WRuCoNi in Pmmm, +1% biaxial strain in the (001) plane by HSE06 (remark: doubtful) → energy relative to the unstrained structure 2.725 meV atom⁻¹, avg. in-plane stress (+ = tension) 3.331 GPa
CaPdZnAl in R3m by r2SCAN → n(Pd 4d) per atom summed over filled states 9.5, centre of gravity of the occupied Pd 4d states with respect to the Fermi energy -3.57 eV, n(Zn 3d) per atom summed over filled states 10, centre of gravity of the occupied Zn 3d states with respect to the Fermi energy -7.59 eV, n(Al 3p) per atom summed over filled states 3.0, centre of gravity of the occupied Al 3p states with respect to the Fermi energy -2.56 eV
NiPd2O2(SeO4) in C2/c by r²SCAN+U shifted to the HSE06 gap → calculated absorption onset relative to the band gap 0.03 eV, threshold energy for direct absorption of 10 per micrometer 1.39 eV, ideal solar conversion efficiency of a 0.5 micron thick PV cell without phonon-assisted absorption 29.3 %
layered LiRhO2 in R-3m, for T = 300 K by r2SCAN → median group speed of heat-carrying modes in the direction of poorest heat conduction 2.3 km s⁻¹, κ-weighted median phonon lifetime for transport along the least conductive direction 6.4 ps
ZnInAlS4 in I-4, (1 0 1)-oriented surface by r²SCAN+rVV10 (remark: may be polar) → surface formation energy 0.69 J m⁻²
MgGeBr4 in C2/m by r²SCAN+rVV10 → calculated band gap 2.82 eV
monolayer SnSe2/AuIn2(111) interface by r²SCAN+rVV10 → work of separation without relaxation 0.816 J m⁻², sheet-to-surface distance 2.298 Å, contact work function 4.244 eV, vacuum level shift on adding the 2D layer 0.830 eV
Mg2RhIn3 in P63/mmc by r2SCAN → lightness in the CIE L*a*b* color space 83, a* value -3, b* coordinate in CIELAB colour space -1, CIE 1976 a,b chroma 3